DFT results

Crystal & Theory & Remark & Result \\
\hline
R$\bar{3}$c LaAlO$_{3}$(10$\bar{1}$4)/P2$_{1}$/c La$_{2}$Si$_{2}$O$_{7}$(011) & r2SCAN+rVV10 & - & separation work 1.08 J/m^2; shortest nearest-neighbor distance across the interface 2.28 Å; dipole-induced potential shift at the interface 1.99 eV \\
Fm$\bar{3}$m Ar(100)/I4/mmm Sr$_{3}$Ti$_{2}$O$_{7}$(001) & r2SCAN+rVV10 & - & separation work 0.19 J/m^2; shortest nearest-neighbor distance across the interface 3.36 Å; dipole-induced potential shift at the interface -0.19 eV \\
Pm$\bar{3}$m NiAl(110)/P4$_{3}$2$_{1}$2 ZnP$_{2}$(001) & r2SCAN+rVV10 & this method failed a lab check: work of separation & separation work 1.41 J/m^2 \\
P6$_{3}$/mmc Tb(0001)/Fm$\bar{3}$m LaSe(100) & r2SCAN+rVV10 & - & separation work 1.36 J/m^2; shortest nearest-neighbor distance across the interface 3.01 Å; junction contact potential 1.11 eV \\
Pt(001) on Nb2O5(111) (B-type pentoxide structure) & r2SCAN+rVV10 & this method failed a lab check: a work of adhesion's change between two substrates & ideal work of separation (W$_{sep}$) 1.07 J/m^2; W$_{adh}$ (upper limit 2 × metal surface energy) 1.07 J/m^2; wetting angle θ 125 deg \\
F-43m InP(110) on P4/nmm LaSF(101), fit 4 & r2SCAN+rVV10 & - & separation work 0.672 J/m^2; shortest nearest-neighbor distance across the interface 2.39 Å; dipole-induced potential shift at the interface 0.200 eV \\
Fd$\bar{3}$m Bi$_{2}$Ir$_{2}$O$_{7}$(110)/Pm$\bar{3}$m BaZrO$_{3}$(110) & r2SCAN+rVV10 & this method failed a lab check: work of separation & separation work 1.47 J/m^2 \\
Pnnm Pd$_{2}$B(110)/R3m InSe(0001) & r2SCAN+rVV10 & this method failed a lab check: work of separation & separation work 0.77 J/m^2 \\
W(110) on MoN(0001) (δ-MoN structure) & r2SCAN+rVV10 & - & ideal work of separation (W$_{sep}$) 5.39 J/m^2; W$_{adh}$ (upper limit 2 × metal surface energy) 5.39 J/m^2; wetting angle θ 67.9 deg; vertical distance across the interface 1.22 Å \\
Pnnm OsP$_{2}$(101)/Fm$\bar{3}$m MgO(100) & r2SCAN+rVV10 & - & separation work 0.851 J/m^2; shortest nearest-neighbor distance across the interface 2.65 Å; dipole-induced potential shift at the interface 1.58 eV \\
R-3m Sb2Te2Se(0001) on P-3m1 Tm2O2S(0001) & r2SCAN+rVV10 & - & separation work 0.323 J/m^2; shortest nearest-neighbor distance across the interface 3.29 Å; dipole-induced potential shift at the interface -0.0675 eV \\
I41/a SrAu2O4(110) on F-43m ZnSe(110) & r2SCAN+rVV10 & - & separation work 1.17 J/m^2; shortest nearest-neighbor distance across the interface 1.84 Å; dipole-induced potential shift at the interface -0.27 eV \\
Pm$\bar{3}$m Ca$_{3}$PN(110)/Pm$\bar{3}$m SrTiO$_{3}$(110), fit 3 & r2SCAN+rVV10 & - & separation work 0.956 J/m^2; shortest nearest-neighbor distance across the interface 2.18 Å; dipole-induced potential shift at the interface -1.96 eV \\
Al(001) on TiSi2(001) (C54 structure) & r2SCAN+rVV10 & - & ideal work of separation (W$_{sep}$) 2.54 J/m^2; W$_{adh}$ (upper limit 2 × metal surface energy) 2.39 J/m^2; wetting angle θ 0 deg; vertical distance across the interface 2.12 Å \\
R$\bar{3}$m Bi$_{2}$Te$_{2}$S(0001)/C2/m AlNbO$_{4}$(001) & r2SCAN+rVV10 & - & separation work 0.283 J/m^2; shortest nearest-neighbor distance across the interface 3.38 Å; dipole-induced potential shift at the interface -0.0230 eV \\
F$\bar{4}$3m SiGe(110)/Fm$\bar{3}$m AgCl(110) & r2SCAN+rVV10 & - & separation work 1.54 J/m^2; shortest nearest-neighbor distance across the interface 2.17 Å; dipole-induced potential shift at the interface -0.374 eV \\